DFT results

r2SCAN+U gives Co2Te3O8 (No. 15) a 2p-projected electron count per O site in the occupied bands of 5.1 and a centre of gravity of the occupied O 2p states with respect to the top of the valence band of -3.34 eV.
r2SCAN+U predicts that Ba2Eu2Cu2Ti2O11 (No. 123) has a 3d-projected electron count per Cu site in the occupied bands of 9.2, a band center ε_3d − E_F of occupied Cu states of -3.59 eV, a 3d-projected electron count per Ti site in the occupied bands of 1.9, a band center ε_3d − E_F of occupied Ti states of -3.63 eV, a 2p-projected electron count per O site in the occupied bands of 5.0 and a band center ε_2p − E_F of occupied O states of -2.50 eV.
r2SCAN predicts that Pd13S3 (No. 227) has a L* value of 77, an a* coordinate in CIELAB color space of 3, a b* coordinate in CIELAB colour space of 2 and a chroma C* of 4.
r2SCAN gives hexagonal CdSe (-1.5% uniaxial strain along [11-20]) a unit-cell parameter a of 4.348 angstrom, a c of 7.102 angstrom, a density of 5.530 g/cc, a mean NN distance of 2.650 angstrom, a d_min(Se–first shell) of 2.650 angstrom and a distance from Se to its farthest first-shell neighbor of 2.658 angstrom. Experimentally, unstrained CdSe (P63mc) has a density of 5.74 g/cm³ (300 K). Experimentally, unstrained CdSe (wurtzite, P63mc) has a = 4.298, c = 7.016 Å.
r2SCAN+rVV10 gives Cs2TlHCl6 (No. 107) a calculated direct band gap with SOC of 2.61 eV.
r2SCAN predicts that Mg2HfZrN4 (No. 10) (at 300 K) has a 100 × F_cubic/F_harmonic at classical thermal displacements of 11, a percentage share of four-phonon interactions in the scattering of heat-conducting phonons of 6 and a percentage of κ_lat carried by phonon coherences of 3.
AM05 gives In4N3Sb (Pm) a density of electronic states g(E) within roughly 0.2 eV on either side of the Fermi level of 0.153 states/eV per atom.
r2SCAN predicts that Pd14InGa (No. 123) has a g(E_F) of 1.03 per eV per atom.
r2SCAN+rVV10 predicts that Fe2NbSb (No. 115) (remark: the magnetic order is undecided) has a maximum magnetic moment on an individual atom of 2.86 μ_B, a volume magnetization μ_0M of 0.49 T, an absolute spin polarisation at the Fermi level of 11 % and an energetic preference for ferromagnetism over the lowest-lying alternative ordering of 0.0 meV per magnetic atom.
r2SCAN gives BaTi6O13 (P-1) (at 300 K) a 50% thermal conductivity accumulation frequency of 51 cm⁻¹ and a 90% thermal conductivity accumulation frequency of 221 cm⁻¹.
r2SCAN+rVV10 gives a neutral missing selenium atom in Ga2TeSe2 (No. 109) (Se-rich) a formation energy before relaxation of 3.40 eV and a Δμ_tot of 0.0 μ_B.
r2SCAN predicts that MgO (No. 225) has an average linear thermal expansion coefficient at 1000 K of 13.8 10⁻⁶/K and an average linear thermal expansion coefficient at 1300 K of 14.0 10⁻⁶/K.
PBEsol+D3 predicts that antiperovskite Li3SeF has a formation energy from the elements of -2.0 eV atom⁻¹.
HSE06 predicts that AgAuCuNbTe4 (P222) has an effective mass of electrons of 0.86 m0.
HSE06 predicts that BaYb2NiO5 (No. 71) (+0.75% uniaxial strain along [001]) (remark: 4f moments left out) has a magnetic moment per atom of 0.2 μB per atom.
r2SCAN predicts that Ti4As3 (411) (No. 220) has a surface formation energy of 1.4 J m⁻².